Simulation summary

When the yttrium silicide YSi5 in Immm is calculated with r²SCAN, the unit cell volume is 208.0 Å³ and the number of formula units Z is 2.

When Sr8Pd2Au intermetallic in C2/m is calculated with r²SCAN, the unit cell volume (22 atoms) is 918.7 Å³.

We ran GGA-PBEsol on the magnesium zinc arsenide Mg2ZnAs2 in P3m1 and found that its volume of the conventional unit cell is 98.92 Å³, its number of atoms in the cell is 5 and its volume per atom is 19.78 Å³.

We ran PET-OMat-S (machine-learned potential) on Si3Ge3N8 in C2 and found that its conventional cell volume is 298.8 Å³ and its number of formula units Z is 2.

When MoRu2Co intermetallic in P4/mmm is calculated with GGA-PBEsol, the unit cell volume is 51.85 Å³ and the number of atoms in the cell is 4.

We ran r²SCAN on Cs4NiPdBiP3 in Amm2 and found that its volume of the conventional unit cell is 1351 Å³, its number of atoms in the cell is 40 and its volume per atom is 33.78 Å³.

When GaB3N2P2 in Imm2 is calculated with r2SCAN+D3(BJ), the unit cell volume (Z = 2) is 215.8 Å³.

When orthorhombic Ag2SO4 in Fddd is calculated with LAK, the unit cell volume (56 atoms) is 789.6 Å³.

When palladium(IV) fluoride (PdF4) in Fdd2 is calculated with LDA, the conventional cell volume is 454.8 Å³ and the number of formula units Z is 8.

We ran GGA-PBEsol on Mo4IrRhNi2 intermetallic in P4/mmm and found that its volume of the unit cell is 108.9 Å³ and its number of formula units Z is 1.

We ran GGA-PBEsol on TiSi2-type titanium digermanide and found that its unit cell volume (Z = 8) is 371.6 Å³.

We ran r2SCAN+U on Fr2NpI6 in Fm-3m and found that its conventional cell volume (Z = 4) is 1773 Å³.